Computed values

| Compound | Space group | Theory | Result |
|---|---|---|---|
| CoPO<sub>3</sub>F·3H<sub>2</sub>O | P-1, No. 2 | HSE06 | magnitude of the largest Co magnetic moment within atomic spheres 2.67 μB |
| NiIn2GeO6 | R3 | HSE06 | magnitude of the largest Ni magnetic moment within atomic spheres 1.71 μB |
| Li<sub>4</sub>RhIrO<sub>6</sub> | C2, No. 5 | HSE06 | magnitude of the largest Ir magnetic moment within atomic spheres 0.89 μB; magnitude of the largest Rh magnetic moment within atomic spheres 0.14 μB; magnitude of the largest O magnetic moment within atomic spheres 0.11 μB |
| NaCrVO<sub>5</sub> | C2/c, No. 15 | HSE06 | magnitude of the largest Cr magnetic moment within atomic spheres 1.74 μB; magnitude of the largest O magnetic moment within atomic spheres 0.21 μB |
| K<sub>4</sub>U<sub>3</sub>TiO<sub>12</sub> | I4/mmm, No. 139 | HSE06 | magnitude of the largest U magnetic moment within atomic spheres 0.87 μB |
| AgOF<sub>2</sub> | C2, No. 5 | HSE06 | magnitude of the largest Ag magnetic moment within atomic spheres 0.61 μB; magnitude of the largest O magnetic moment within atomic spheres 0.56 μB; magnitude of the largest F magnetic moment within atomic spheres 0.18 μB |